Simulation summary

[r²SCAN+rVV10] Rb₂TeI₂Br₄ (I4/mmm): electron band mass = 0.35 m_e
[r²SCAN+rVV10] RbThSe₂F (P2₁/m): electron band mass = 1.20 m_e
[r²SCAN] K₄Mo₅O₁₅(SeO₃)₂·2H₂O (C2): electron band mass = 38.00 m_e
[mBEEF] LaInS₂ (Amm2) (remark: doubtful: the gap is so narrow that the bands may be inverted): electron band mass = 0.70 m_e
[HSE06] Cs2LiInF6 (P-3m1): electron band mass = 0.56 m_e
[r²SCAN+U] ZnCrTi(PO4)3 (R3c): electron band mass = 30.00 m_e
[r²SCAN+U+rVV10] MnIn2SnCl6 (R-3): electron band mass = 0.75 m_e
[r²SCAN+rVV10] RaAgBr3 (C2/m): electron band mass = 0.33 m_e
[r²SCAN+U] K₂NaVOF₅ (I4mm): electron band mass = 21.00 m_e
[r²SCAN+D3(BJ)] C₆H₅I₂N (P2₁2₁2₁), biaxially strained by +2% in the (010) plane: electron band mass = 1.80 m_e
[r²SCAN+U+rVV10] Cs₃BaMn₂Br₉ (P3̄m1): electron band mass = 0.51 m_e
[r²SCAN] NaCuHfS₃ (P2₁/m): electron band mass = 0.65 m_e
[r²SCAN+U+rVV10] K₂TlTiBr₆ (P1̄): electron band mass = 3.20 m_e
[r²SCAN] NZP-type rubidium zirconium phosphate: electron band mass = 5.80 m_e
[PBEsol] Na2TlInCl4 (Imma), on the lattice of Na2TlInBr4: electron band mass = 0.63 m_e
[PBEsol] Cs₂SrCaI₂Br₄ (I4/mmm): electron band mass = 0.32 m_e
[r²SCAN+rVV10] AcSBr (P2₁/c): electron band mass = 0.96 m_e
[r²SCAN+rVV10] YScH2Cl4 (P-6m2): electron band mass = 4.00 m_e
[r²SCAN] La₂Tc₂O₇ (Fd3̄m): electron band mass = 2.30 m_e
[r²SCAN] KVO2(SeO4)·3H2O (P21): electron band mass = 3.70 m_e
[r²SCAN+rVV10] Li₂Pd(OH)₆ (P3̄): electron band mass = 1.70 m_e
[LDA] Mg₂Zn₃STe₄ (R3m): electron band mass = 0.15 m_e
[r²SCAN] BaPtTeO₆ (P312): electron band mass = 1.90 m_e
[r²SCAN] Na4Y3NpS8 (R-3m): electron band mass = 0.52 m_e